Simulation summary

When CdMg3S3Se (R3m) is calculated with HSE06+BSE, the binding energy of the lowest direct exciton is 0.403 eV, the energy of the lowest bright exciton is 2.857 eV and the refractive index at 589 nm with excitons is 2.345.
When CaBi2S2F4 (I4/mmm, #139) is calculated with HSE06, the calculated band gap is 2.83 eV.
When the (101) surface of Sr3Ga2O6 (I4/mmm) (3.8 Å film) is calculated with vdW-DF2, the surface ionization energy is 5.25 eV.
We ran r²SCAN on Cu6IrO8Cl (Fm-3m) and found that its net magnetic moment is 0.00 μB/atom.
We ran PBEsol on the (101) face of samarium cobalt silicide SmCo2Si2 (I4/mmm, #139) (t_film = 7.2 Å) and found that its net magnetic moment is 1.15 μB/atom.
When K3PtHS2O6Cl2 (Cmc21, #36) is calculated with r²SCAN, the electrons per atom (filled shells, K 3p) is 6.0, the band centre from the valence band top (filled shells, K 3p) is -11.51 eV, the electrons per atom (filled shells, Pt 5d) is 8.8, the band centre from the valence band top (filled shells, Pt 5d) is -1.53 eV, the electrons per atom (filled shells, H 1s) is 0.4 and the band centre from the valence band top (filled shells, H 1s) is -8.72 eV.
When intermetallic V9Ti2Re (Cmmm, #65) (biaxial ε∥ = +3%, (010) plane) is calculated with r²SCAN, the lowest optical phonon at the zone centre (negative if imaginary) is 114.7 cm⁻¹.
We ran r2SCAN with HSE06 band edges on crystalline TaWC2/ZrO2 (remark: a learned potential made the glass; doubtful) and found that its hole barrier is 3.857 eV.